Calculated properties

At the r²SCAN with spin–orbit coupling level, holes in K2Pb(OH)6 in R-3 shows a maximum power factor divided by relaxation time at 300 K of 21 ×10¹⁰ W/(m K² s), a maximum power factor divided by relaxation time at 600 K of 25 ×10¹⁰ W/(m K² s) and a maximum power factor divided by relaxation time at 900 K of 24 ×10¹⁰ W/(m K² s). At the r²SCAN with spin–orbit coupling level, p-type conduction in PdAg$_2$Cl$_4$ in Cmce (remark: The undoped crystal's own electrons and holes change the coefficient by 10 μV/K or more up to 10¹⁸ per cm³ at 900 K, and the second set's often at heavier doping and lower temperature too. Those values hang on the gap, and on giving electrons and holes the same relaxation time. r2SCAN usually makes a gap too narrow. HSE06 gives these bands a gap of 2.32 eV) shows a maximum power factor divided by relaxation time at 300 K of 17 ×10¹⁰ W/(m K² s), a maximum power factor divided by relaxation time at 600 K of 38 ×10¹⁰ W/(m K² s) and a maximum power factor divided by relaxation time at 900 K of 47 ×10¹⁰ W/(m K² s). At the HSE06 with spin–orbit coupling level, p-type conduction in CdCu$_2$SiTe$_2$S$_2$ in Fmm2 shows a maximum power factor per unit relaxation time (PF/τ) for Seebeck magnitudes ≥ 100 μV/K at 300 K of 18 ×10¹⁰ W/(m K² s). According to HSE06 with spin–orbit coupling, electrons in CaTa2O6 in Pm-3 has a maximum power factor divided by relaxation time at 300 K of 11 ×10¹⁰ W/(m K² s), a maximum power factor divided by relaxation time at 600 K of 37 ×10¹⁰ W/(m K² s) and a maximum power factor divided by relaxation time at 900 K of 71 ×10¹⁰ W/(m K² s).